DFT results

formula, space group, method, remark, result
Fe5Ir3, "P4/mmm, no. 123", DFT-r2SCAN, -, ΔH_f -0.16 eV atom⁻¹
Ba3CaSn2O9, "P-3m1, no. 164", DFT-r2SCAN, -, density of states at the Fermi energy including spin-orbit interaction 0.44 per eV per atom
ScMgZn2, Cmcm, DFT-r2SCAN, -, Sc 3d projected DOS at the Fermi level (states/eV per Sc atom) 1.06; Zn 3d projected DOS at the Fermi level (states/eV per Zn atom) 0.010
ScTaIr2Sb2, "Pmn2_1, no. 31", HSE06+SOC, -, undoped Seebeck coefficient at 600 K 4 μV K⁻¹; undoped Seebeck coefficient at 900 K -17 μV K⁻¹
Cs3LaDy2Se6, "C2/m, no. 12", DFT-HSE06, 4f levels left out, calculated electronic band gap 2.69 eV
UAsS, "I4/mmm, no. 139", DFT-r2SCAN, doubtful: it includes the strain energy of another functional's geometry, ΔH_f -1.38 eV atom⁻¹
CoPuF6, "R-3, no. 148", r²SCAN+U, -, net spin moment 0.12 μB/atom
film of Sr2TiO4(001) on BaO2(001), -, r²SCAN+rVV10, -, work per unit area to separate the interface into two free surfaces 1.24 J/m²; minimum distance across the interface d_min 2.38 Å; interface dipole potential step ΔV -0.820 eV